Calculated properties

We ran r2SCAN shifted to the HSE06 gap on MoO3 (P63) and found that its refractive index at long wavelengths is 2.44, its electronic permittivity is 5.96, its refractive index at 589 nm is 2.57, its birefringence at long wavelengths is 0.219, its birefringence at 589 nm is 0.253 and its Abbe number is 15. In experiments on MoO3 (Pnma), the refractive index is 2.3 and the electronic permittivity is 5.31. When delafossite GaCuO2 is calculated with an independent-particle absorption spectrum (r2SCAN, shifted to HSE06's gap), the long-wave birefringence by independent particles is 0.223, the spread of the onset of absorption between polarisations is 0.05 eV, the long-wave refractive index by independent particles is 2.13, the electronic permittivity by independent particles is 4.55 and the calculated height of the onset of absorption above the band gap is 2.00 eV. When Bi2SeS2 (Immm, orthorhombic) is calculated with r2SCAN + SOC (remark: The undoped crystal's own electrons and holes change the coefficient by 10 μV/K or more up to 10¹⁹ per cm³ at 600 K and up to 10²⁰ at 900 K, and the second set's often at heavier doping and lower temperature too. Those values, of which some even have their sign reversed, hang on the gap, and on giving electrons and holes the same relaxation time. r2SCAN usually makes a gap too narrow. HSE06 gives these bands a gap of 0.41 eV), the undoped Seebeck coefficient with scattering by density of states (300 K) is -133 μV/K, the undoped Seebeck coefficient with scattering by density of states (600 K) is -144 μV/K and the undoped Seebeck coefficient with scattering by density of states (900 K) is -143 μV/K. We ran PET-OMat-S (machine-learned potential) on WCo2 (Fd-3m) and found that its volume is 12.0 Å³/atom. We ran r2SCAN+rVV10 shifted to the HSE06 gap on Zn3AsI3 (Pm, monoclinic) and found that its refractive index at long wavelengths is 2.37, its electronic permittivity is 5.64, its refractive index at 589 nm is 2.54, its birefringence at long wavelengths is 0.011, its birefringence at 589 nm is 0.031 and its onset of direct absorption at 1 per μm is 2.66 eV. We ran r2SCAN+rVV10 shifted to the HSE06 gap on Ruddlesden–Popper Pb2Cs3Br7 and found that its refractive index at long wavelengths is 1.97, its electronic permittivity is 3.87, its refractive index at 589 nm is 2.10, its birefringence at long wavelengths is 0.045, its birefringence at 589 nm is 0.109 and its onset of direct absorption at 1 per μm is 2.59 eV. We ran r²SCAN on MnLiSbO (Pmma, orthorhombic) and found that its calculated band gap is 0.00 eV. We ran MS1 on Fe2Y3B2N3 (I4/mmm, tetragonal) (spins alternating (101) planes) and found that its calculated band gap is 0.00 eV.